Interstitial chlorine diffusion in InP (q = -1) was studied in r2SCAN (remark: not checked against measurements), where its migration energy Em for 3D transport equals 0.90 eV.
Interstitial oxygen diffusion in Sr3Ru2O7 in Ccce, no. 68 (path: the easiest) was studied in r2SCAN on a learned potential's paths, where its migration energy ΔEm equals 1.17 eV.
Interstitial silver diffusion in zinc blende BAs (q = +1) was studied in RPA+ on r2SCAN's orbitals (remark: this method missed its lab check), where its migration energy Em for 3D transport equals 1.13 eV.
Within HSE06, migration of the Sb_Si–V_Si pair in 4H-SiC in P63mc, no. 186 (q = -2, unpaired electrons: 1) is found to have an Em (along [1 2 0] and possibly other directions) of 2.87 eV and an energy of the highest-lying transition state in which the impurity atom moves of 1.55 eV.